Calculated properties

Crystal, Space group, Method, Result
ScSn₃Bi₅, No. 156, r2SCAN+rVV10, cell volume 2411 Å³; number of atoms in the cell 72
Hg₂SeTe, No. 156, DFT (PBEsol), cell volume 127.3 Å³; number of formula units Z 1; volume per atom 31.82 Å³
BaHfSb2O8, C2/m, HSE06 hybrid DFT, unit cell volume (24 atoms) 420.6 Å³
UZrO₄, No. 2, r2SCAN meta-GGA, cell volume (12 atoms) 156.4 Å³
Sb₃Ga₂N₅, No. 119, optPBE-vdW, unit cell volume 316.2 Å³; number of formula units Z 2; volume per atom 15.81 Å³
V₄Cu₅O₁₂, No. 15, r2SCAN+rVV10, cell volume 861.1 Å³; number of atoms in the cell 84; volume per atom 10.25 Å³
Al₅P₄Sb, No. 119, r2SCAN meta-GGA, unit cell volume 442.5 Å³; number of formula units Z 2; volume per atom 22.12 Å³
BaCa2Ag, P4/mmm, HISS+SOC, cell volume V 161.1 Å³; number of atoms in the cell 4
MgB4, Pnma, PBE+D3, unit-cell volume (20 atoms) 174.0 Å³
Mo₂SiSe₂S₄, No. 14, r2SCAN+rVV10, conventional cell volume (36 atoms) 813.6 Å³
A15 Nb₃Au, -, r2SCAN+D3, unit-cell volume 139.8 Å³; number of formula units Z 2
ordered Sn₀.₂₅Si₀.₇₅, No. 156, GFN1-xTB (tight binding), conventional cell volume (4 atoms) 96.46 Å³
BaNi₂N₂O₈, No. 148, CHGNet 0.3.0 (machine-learned potential), volume of the unit cell (hexagonal axes) 443.4 Å³; number of atoms in the cell 39; volume per atom 11.37 Å³
Li₃PaSe₄, No. 13, r2SCAN meta-GGA, unit cell volume (Z = 2) 355.8 Å³
Y₅Al₃C₄, No. 127, r2SCAN meta-GGA, unit cell volume (24 atoms) 417.8 Å³
Ba₃CoMn₂O₉, No. 12, r2SCAN+U, unit cell volume (Z = 2) 386.1 Å³